Calculated properties

Zr3TiSb2P2 (space group P3m1) by r2SCAN -> real part of the dielectric function at 633 nm 5.1, ε″(633 nm) 17